Calculated properties

Calculations on RbNdTa₂O₆ (space group P1) with DFT-r2SCAN yield a unit cell volume (80 atoms) of 1248 Å³.

Calculations on Ti₂Hg (space group I4/mmm) with PET-OMAD-S (machine-learned potential) yield a unit cell volume of 105.3 Å³, a number of atoms in the cell of 6 and a volume per atom of 17.56 Å³.

Calculations on Cr4NbGa3 (space group I4/mmm) with PET-OMat-S (machine-learned potential) yield a unit cell volume of 229.6 Å³ and a number of formula units Z of 2.

Calculations on Sr2Ag3Al5 (space group Ibam) with DFT-r2SCAN yield a unit cell volume (Z = 4) of 877.2 Å³.

Calculations on Sr₈V₈O₂₃ (space group I4/mmm) with DFT-r2SCAN yield a unit cell volume (78 atoms) of 918.1 Å³.

With DFT-r2SCAN, we obtain for LaRuSi3 (space group I4mm) a unit cell volume of 181.2 Å³ and a number of atoms in the cell of 10.

Calculations on zinc-blende SnC with DFT-r2SCAN yield a unit cell volume of 128.9 Å³ and a number of formula units Z of 4.

Calculations on LaCu₃S₃ (space group Pnma) with HSE06+D3 yield a unit cell volume of 471.5 Å³ and a number of atoms in the cell of 28.

With DFT-PBEsol, we obtain for KBrCl₂ (space group R3̄m) a unit cell volume (hexagonal axes) of 333.5 Å³ and a number of formula units Z of 3.

With rev-vdW-DF2, we obtain for ordered Sn₀.₂Ge₀.₈S₀.₆Te₀.₄ (space group R3m) a unit cell volume (hexagonal axes, 30 atoms) of 723.3 Å³.

Calculations on Ti6CrNi5 (space group Cmmm) with DFT-HSE06 yield a unit cell volume (24 atoms) of 322.9 Å³.

Calculations on SnBiPo (space group P4/nmm) with DFT-r2SCAN yield a unit cell volume of 204.5 Å³ and a number of formula units Z of 2.

With PET-OMat-S (machine-learned potential), we obtain for MgAg₈In₂ (space group C2/m) a unit cell volume (22 atoms) of 414.4 Å³ and a volume per atom of 18.84 Å³.

Calculations on kappa-Co₃AlC (space group Pm3̄m) with DFT-PBE yield a unit cell volume (5 atoms) of 51.32 Å³ and a volume per atom of 10.26 Å³.

Calculations on Ag₂CuAl₄ (space group P4/mmm) with DFT-r2SCAN yield a unit cell volume of 113.5 Å³ and a number of atoms in the cell of 7.

Calculations on GeSe (space group P3m1) with rev-vdW-DF2 yield a unit cell volume of 51.79 Å³ and a number of formula units Z of 1.

With DFT-PBEsol, we obtain for AgInTe2 (space group R3m) a unit cell volume (hexagonal axes) of 397.4 Å³ and a number of formula units Z of 3.

Calculations on K3MnO4 (space group I-42m) with r2SCAN+U yield a unit cell volume (Z = 2) of 292.2 Å³ and a volume per atom of 18.26 Å³.

With r2SCAN+U, we obtain for Pb2TiVO6 (space group P4mm) a unit cell volume of 134.6 Å³ and a number of formula units Z of 1.

With r2SCAN+rVV10, we obtain for KTiTe2 (space group R-3m) a unit cell volume (hexagonal axes) of 356.5 Å³ and a number of formula units Z of 3.

With r2SCAN+rVV10, we obtain for B2S2O9 (space group C2) a unit cell volume of 271.7 Å³ and a number of atoms in the cell of 26.

Calculations on TiSiC₂ (space group P3m1) with SevenNet-l3i5 (machine-learned potential) yield a unit cell volume of 47.72 Å³, a number of formula units Z of 1 and a volume per atom of 11.93 Å³.

With DFT-r2SCAN, we obtain for Al₇PAs₆ (space group R3m) a unit cell volume (hexagonal axes, 42 atoms) of 946.5 Å³ and a volume per atom of 22.54 Å³.

Calculations on Ca₃Ga₃TaSi₂O₁₄ (space group P321) with DFT-r2SCAN yield a unit cell volume (23 atoms) of 283.1 Å³.